We ran DFT (PBEsol) on Zr3CuZn2 (space group P4/mmm) and found that its volume of the unit cell (Z = 1) is 104.9 Å³.
We ran DFT (PBEsol) on Ba₄CaTe₅ (space group R3̄m) and found that its cell volume (hexagonal axes, 30 atoms) is 1187 Å³.
When Tl2BiF7 (space group Cm) is calculated with r2SCAN meta-GGA, the volume of the unit cell is 339.2 Å³ and the number of formula units Z is 2.
When CsH2N (space group Cm) is calculated with DFT (PBEsol), the volume of the unit cell (8 atoms) is 144.7 Å³.
We ran r2SCAN meta-GGA on Ba₂PdGe (space group Amm2) and found that its unit-cell volume (Z = 2) is 259.8 Å³ and its volume per atom is 32.48 Å³.
We ran DFT (PBEsol) on ScPd₄ZnGa₂ (space group Immm) and found that its unit cell volume (32 atoms) is 473.2 Å³.
We ran PET-OMat-S (machine-learned potential) on GdRu₂Pb₂ (space group I4/mmm) and found that its unit cell volume is 232.6 Å³ and its number of formula units Z is 2.
We ran r2SCAN meta-GGA on BaPtAs₂ (space group Cmcm) and found that its unit-cell volume is 376.2 Å³ and its number of atoms in the cell is 16.
When Li₃Mo₁₅Se₁₉ (space group P2₁/m) is calculated with r2SCAN meta-GGA, the unit cell volume (Z = 2) is 1630 Å³.
When RbTlAu₂I₄ (space group I222) is calculated with r²SCAN0, the cell volume is 656.2 Å³ and the number of atoms in the cell is 16.
We ran LAK on ScInAl₂O₆ (space group R3) and found that its unit cell volume (hexagonal axes) is 305.4 Å³ and its number of atoms in the cell is 30.
When Mg₅ZnO₆ (space group P31m) is calculated with SevenNet-l3i5 (machine-learned potential), the volume of the conventional unit cell is 147.3 Å³ and the number of atoms in the cell is 12.
When C₁₈H₂₄N₂O₄ (space group P1̄) is calculated with r²SCAN+D3(BJ), the unit cell volume is 408.8 Å³, the number of formula units Z is 1 and the volume per atom is 8.517 Å³.
We ran DFT (PBEsol) on LiMgCu₁₂Al₂ (space group Imm2) and found that its volume of the conventional unit cell (32 atoms) is 386.2 Å³.
We ran BLYP on Sc₅Ga₃ (space group P6₃/mcm) and found that its unit cell volume (Z = 2) is 353.1 Å³.
When YTi₂S₄I (space group P4/mmm) is calculated with r2SCAN meta-GGA, the volume of the unit cell (8 atoms) is 206.2 Å³.
When Ga₃AlNSb₃ (space group R3m) is calculated with DFT (PBEsol), the unit cell volume (hexagonal axes) is 586.5 Å³, the number of atoms in the cell is 24 and the volume per atom is 24.44 Å³.
When Pb₂CdHgSe₄ (space group P3m1) is calculated with r2SCAN meta-GGA, the cell volume is 270.1 Å³ and the number of formula units Z is 1.
When Mg3SSe2 (space group P3m1) is calculated with SevenNet-0 (machine-learned potential), the cell volume (Z = 1) is 154.0 Å³ and the volume per atom is 25.67 Å³.
We ran HSE06 hybrid DFT on RbLi₂BrCl₂ (space group Immm) and found that its unit cell volume (Z = 2) is 298.1 Å³ and its volume per atom is 24.84 Å³.
When Rb₄CuBiBr₃ (space group P6̄m2) is calculated with PET-OMat-S (machine-learned potential), the volume of the conventional unit cell is 444.7 Å³ and the number of atoms in the cell is 9.
We ran r2SCAN meta-GGA on sodium hydroxide (NaOH) (space group P2₁/c) and found that its conventional cell volume is 117.2 Å³ and its number of formula units Z is 4.
We ran r2SCAN meta-GGA on CsMg₂F₅ (space group I4₁md) and found that its unit cell volume (32 atoms) is 542.4 Å³ and its volume per atom is 16.95 Å³.
We ran DFT-LDA on Mg₂NBr (space group R3̄m) and found that its volume of the conventional unit cell (hexagonal axes) is 177.7 Å³ and its number of formula units Z is 3.
When VPtNi (space group Imm2) is calculated with PET-OMat-S (machine-learned potential), the unit cell volume (Z = 2) is 78.58 Å³ and the volume per atom is 13.10 Å³.
We ran DFT (PBEsol) on Ca₂O₂Br₃ (space group C2/m) and found that its conventional cell volume is 345.1 Å³, its number of formula units Z is 2 and its volume per atom is 24.65 Å³.
When TiAl8 (space group I4/mmm) is calculated with HSE06 hybrid DFT, the unit cell volume (18 atoms) is 291.5 Å³ and the volume per atom is 16.19 Å³.
We ran HSEsol on TiCo₄Ge₃ (space group I4/mmm) (remark: doubtful) and found that its unit cell volume (16 atoms) is 189.9 Å³.
We ran DFT (PBEsol) on Hg₄Te₃Se (space group P4̄3m) and found that its cell volume V is 265.4 Å³ and its number of formula units Z is 1.
When TbTiO3Cl (space group C2/m) is calculated with r2SCAN meta-GGA, the unit-cell volume is 360.2 Å³, the number of atoms in the cell is 24 and the volume per atom is 15.01 Å³.
We ran HSE06 hybrid DFT on Nb4Au3 (space group P6/mmm) and found that its volume of the conventional unit cell is 124.1 Å³ and its number of atoms in the cell is 7.
We ran PBE+D3(BJ) on Li₃PSe₂S₂ (space group Fmm2) and found that its volume of the conventional unit cell (Z = 4) is 644.7 Å³.